DFT results

Al2Te3 (Cc); r2SCAN+rVV10 and r2SCAN (remark: signs depend on the cell's orientation); piezoelectric strain constant d11: -3.0 pC/N; piezoelectric strain constant d12: 2.3 pC/N; piezoelectric strain constant d13: 0.1 pC/N; piezoelectric strain constant d15: -1.7 pC/N; piezoelectric strain constant d24: 2.8 pC/N; piezoelectric strain constant d26: 3.0 pC/N
Ag2Cs2S4Ti (P42/mcm); revPBE+D3; ΔE_f: -1.0 eV atom⁻¹
As2Pd8Si (C2/m); r2SCAN; C44: 40.7 GPa; C55: 20.3 GPa; C66: 28.7 GPa; C15: -14.2 GPa; C25: 5.2 GPa; C35: 15.4 GPa
NaBaSeF (P4/nmm); r2SCAN+D3(BJ)-ATM; lowest Γ-point phonon frequency excluding acoustic modes (imaginary reported as negative): 66.39 cm-1; mean clamped-ion dielectric constant: 3.732; direction-averaged n(0): 1.932
W(N3)6 (P-3); the study of doping limits (r2SCAN+rVV10, against HSE06's band edges); p-type dopability limit above the valence band edge: 2.68 eV
Ni3O4 (Fd-3m); r2SCAN+U; ω_p: 2.82 eV; root-mean-square Fermi velocity: 2.67 ×10⁵ m/s; product of resistivity and mean free path: 18.4 ×10⁻¹⁶ Ω m²; charge-current spin polarization P_j: 100 %
CrHfSi (Pnma); r2SCAN; C44: 120 GPa; C55: 98.0 GPa; C66: 136 GPa
Pbcn CaNb2O6(110) on Fm-3m KF(100); r2SCAN+rVV10; work of separation W_sep: 0.690 J/m2; shortest nearest-neighbour distance across the interface: 2.01 Å; interface dipole Δ: 2.19 eV